DFT results

ordered InAs$_{0.75}$P$_{0.25}$ [No. 215], P vacancy (VP), defect formation energy minimized over growth conditions | r²SCAN+rVV10 with HSE06 band edges (remark: further charges may be stable) | defect formation energy ΔH$_D$,q (q = +3, E$_F$ = E$_V$) 1.53 eV | defect formation energy ΔH$_D$,q (q = +2, E$_F$ = E$_V$) 1.76 eV | defect formation energy ΔH$_D$,q (q = +1, E$_F$ = E$_V$) 1.50 eV | defect formation energy ΔH$_D$,q (q = -1, E$_F$ = E$_V$) 2.78 eV | defect formation energy ΔH$_D$,q (q = -2, E$_F$ = E$_V$) 4.19 eV
Ag2HgSnTe3S [No. 8], Sr-on-Ag substitution (SrAg), at the chemical potential limit most favorable to the defect | r²SCAN+rVV10 with HSE06 band edges | defect formation energy ΔH$_D$,q (q = +1, E$_F$ = E$_V$) 1.38 eV | defect formation energy ΔH$_D$,q (q = 0, E$_F$ = E$_V$) 1.92 eV
Mg3ZnSe4 [P-43m], interstitial H, in the growth that favours it most | r²SCAN+rVV10 with HSE06 band edges | defect formation energy ΔH$_D$,q (q = +1, E$_F$ = E$_V$) 0.21 eV | defect formation energy ΔH$_D$,q (q = -1, E$_F$ = E$_V$) 3.96 eV
ordered Hg$_{0.5}$Cd$_{0.25}$Zn$_{0.25}$S [No. 121], S vacancy (VS), defect formation energy minimized over growth conditions | r²SCAN with HSE06 band edges (remark: further charges may be stable) | defect formation energy ΔH$_D$,q (q = +2, E$_F$ = E$_V$) -0.40 eV | defect formation energy ΔH$_D$,q (q = 0, E$_F$ = E$_V$) 1.27 eV
α-germanium monosulfide, H interstitial ($\mathrm{H_{i}}$), defect formation energy minimized over growth conditions | r²SCAN+rVV10 with HSE06 band edges (remark: further charges may be stable) | defect formation energy ΔH$_D$,q (q = +1, E$_F$ = E$_V$) 0.56 eV | defect formation energy ΔH$_D$,q (q = -1, E$_F$ = E$_V$) 2.60 eV
Bi$_3$Al$_5$O$_{12}$ [No. 230], Pb-on-Bi substitution (PbBi), defect formation energy minimized over growth conditions | r²SCAN with HSE06 band edges | defect formation energy ΔH$_D$,q (q = -1, E$_F$ = E$_V$) 2.15 eV
HfAs$_8$O$_{18}$ [No. 15], O vacancy (VO), 8f (0.05, 0.46, 0.15), growth conditions giving the lowest defect formation energy | r²SCAN with HSE06 band edges (remark: further charges may be stable; From another starting structure this defect rearranged the whole cell, so a lower form exists, its energies are upper limits, and its levels may be wrong) | defect formation energy ΔH$_D$,q (q = +2, E$_F$ = E$_V$) -1.65 eV | defect formation energy ΔH$_D$,q (q = +1, E$_F$ = E$_V$) -0.24 eV | defect formation energy ΔH$_D$,q (q = 0, E$_F$ = E$_V$) 0.77 eV
Ag2Ga2Te3Se [C2], Fe on Ga's site, in the growth that favours it most | r²SCAN+rVV10 with HSE06 band edges | defect formation energy ΔH$_D$,q (q = 0, E$_F$ = E$_V$) 0.34 eV | defect formation energy ΔH$_D$,q (q = -1, E$_F$ = E$_V$) 1.05 eV | defect formation energy ΔH$_D$,q (q = -2, E$_F$ = E$_V$) 2.89 eV
ScWN3 [P21/m], Sc on W's site, in equilibrium with the phases into which the crystal would decompose | r²SCAN with HSE06 band edges (remark: further charges may be stable) | defect formation energy ΔH$_D$,q (q = -3, E$_F$ = E$_V$) 8.43 eV
CuPt-ordered InAs$_{0.5}$P$_{0.5}$ [No. 160], H interstitial ($\mathrm{H_{i}}$), defect formation energy minimized over growth conditions | r²SCAN+rVV10 with HSE06 band edges | defect formation energy ΔH$_D$,q (q = +1, E$_F$ = E$_V$) 1.04 eV | defect formation energy ΔH$_D$,q (q = 0, E$_F$ = E$_V$) 1.86 eV | defect formation energy ΔH$_D$,q (q = -1, E$_F$ = E$_V$) 2.96 eV
MgCuP [Pnma], interstitial Cu, in the growth that favours it most | r²SCAN with HSE06 band edges | defect formation energy ΔH$_D$,q (q = +1, E$_F$ = E$_V$) 1.82 eV | defect formation energy ΔH$_D$,q (q = 0, E$_F$ = E$_V$) 2.30 eV
chalcopyrite silver aluminum sulfide, Cl-on-S substitution (ClS), defect formation energy minimized over growth conditions | r²SCAN with HSE06 band edges | defect formation energy ΔH$_D$,q (q = +1, E$_F$ = E$_V$) -0.61 eV | defect formation energy ΔH$_D$,q (q = 0, E$_F$ = E$_V$) 2.38 eV | defect formation energy ΔH$_D$,q (q = -1, E$_F$ = E$_V$) 5.40 eV
Sr2Ge3O8 [C2/m], Li on Sr's site, in the growth that favours it most | r²SCAN with HSE06 band edges | defect formation energy ΔH$_D$,q (q = +2, E$_F$ = E$_V$) 0.24 eV | defect formation energy ΔH$_D$,q (q = 0, E$_F$ = E$_V$) 1.58 eV | defect formation energy ΔH$_D$,q (q = -1, E$_F$ = E$_V$) 2.77 eV
Bi$_{12}$GeO$_{20}$ [No. 197], vanadium-on-Ge substitution, defect formation energy minimized over growth conditions | r²SCAN with HSE06 band edges (remark: further charges may be stable) | defect formation energy ΔH$_D$,q (q = +1, E$_F$ = E$_V$) -2.82 eV
ZnBeGe$_2$N$_4$ [No. 82], Al-on-Ge substitution (AlGe), Wyckoff position 2d (0, 0.5, 0.75), chemical potentials set by the host's decomposition products | r²SCAN with HSE06 band edges (remark: further charges may be stable) | defect formation energy ΔH$_D$,q (q = 0, E$_F$ = E$_V$) 2.11 eV | defect formation energy ΔH$_D$,q (q = -1, E$_F$ = E$_V$) 2.54 eV
SrGa$_2$O$_4$ (strontium gallate) [No. 4], Cl-on-O substitution (ClO), 2a site (0.34, 0.49, 0.35), most favorable growth conditions for the defect | r²SCAN with HSE06 band edges | defect formation energy ΔH$_D$,q (q = +1, E$_F$ = E$_V$) -1.64 eV | defect formation energy ΔH$_D$,q (q = -1, E$_F$ = E$_V$) 6.38 eV
CdSe [P63mc], Br on Se's site, site 2b at 1/3 2/3 0.44, in the growth that favours it most | r²SCAN+rVV10 with HSE06 band edges | defect formation energy ΔH$_D$,q (q = +1, E$_F$ = E$_V$) -1.01 eV | defect formation energy ΔH$_D$,q (q = 0, E$_F$ = E$_V$) 0.53 eV
ordered W$_{0.5}$Mo$_{0.5}$Se$_2$ [No. 187], interstitial Mo ($\mathrm{Mo_{i}}$), defect formation energy minimized over growth conditions | r²SCAN+rVV10 with HSE06 band edges | defect formation energy ΔH$_D$,q (q = +3, E$_F$ = E$_V$) 3.13 eV | defect formation energy ΔH$_D$,q (q = +1, E$_F$ = E$_V$) 4.46 eV
Ta$_2$Ni$_3$S$_8$ [No. 55], Ta vacancy (VTa), defect formation energy minimized over growth conditions | r²SCAN with HSE06 band edges (remark: further charges may be stable) | defect formation energy ΔH$_D$,q (q = +1, E$_F$ = E$_V$) 2.79 eV | defect formation energy ΔH$_D$,q (q = 0, E$_F$ = E$_V$) 3.11 eV | defect formation energy ΔH$_D$,q (q = -1, E$_F$ = E$_V$) 3.94 eV | defect formation energy ΔH$_D$,q (q = -2, E$_F$ = E$_V$) 5.08 eV | defect formation energy ΔH$_D$,q (q = -3, E$_F$ = E$_V$) 6.54 eV
scheelite SrWO4 [I41/a], Nd on Sr's site, in the growth that favours it most | r²SCAN with HSE06 band edges (remark: further charges may be stable) | defect formation energy ΔH$_D$,q (q = +1, E$_F$ = E$_V$) -4.15 eV | defect formation energy ΔH$_D$,q (q = 0, E$_F$ = E$_V$) 0.50 eV
Ag2ScInO4 [P-3m1], Mg on Sc's site, in equilibrium with the phases into which the crystal would decompose | r²SCAN with HSE06 band edges (remark: further charges may be stable) | defect formation energy ΔH$_D$,q (q = 0, E$_F$ = E$_V$) 1.23 eV | defect formation energy ΔH$_D$,q (q = -1, E$_F$ = E$_V$) 1.62 eV
ordered Ca$_3$SbAs$_{0.5}$P$_{0.5}$ [No. 14], Sb vacancy (VSb), defect formation energy minimized over growth conditions | r²SCAN+rVV10 with HSE06 band edges | defect formation energy ΔH$_D$,q (q = +3, E$_F$ = E$_V$) -0.15 eV | defect formation energy ΔH$_D$,q (q = +2, E$_F$ = E$_V$) 0.21 eV | defect formation energy ΔH$_D$,q (q = +1, E$_F$ = E$_V$) 1.05 eV | defect formation energy ΔH$_D$,q (q = 0, E$_F$ = E$_V$) 2.49 eV | defect formation energy ΔH$_D$,q (q = -1, E$_F$ = E$_V$) 4.67 eV
La(CN$_2$)F [No. 63], interstitial F ($\mathrm{F_{i}}$), equilibrated with the crystal's decomposition phases | r²SCAN with HSE06 band edges | defect formation energy ΔH$_D$,q (q = +1, E$_F$ = E$_V$) 5.55 eV | defect formation energy ΔH$_D$,q (q = 0, E$_F$ = E$_V$) 5.32 eV | defect formation energy ΔH$_D$,q (q = -1, E$_F$ = E$_V$) 5.60 eV
ZnBeTe2 [Pmn21], Zn on Be's site, in the growth that favours it most | r²SCAN+rVV10 with HSE06 band edges | defect formation energy ΔH$_D$,q (q = 0, E$_F$ = E$_V$) -0.01 eV